Computed values

| Formula | Space group | Functional | Result |
|---|---|---|---|
| V₃NbO₁₀ | P-4m2, #115 | r2SCAN with spin–orbit coupling | undoped electrical conductivity over relaxation time at 900 K 0.00092 ×10¹⁸ per Ω m s |
| W₂Y₅C₇ | Cmmm, #65 | r2SCAN | unscreened plasma energy of the conduction electrons 2.47 eV; lowest unscreened intraband plasma energy over electric-field directions 1.41 eV; lowest plasmon excitation energy 17.83 eV; solar absorptance αs (opaque) 56 %; visible light transmittance of a 10 nm film 31 %; spectral width of the hyperbolic regime 0.00 eV |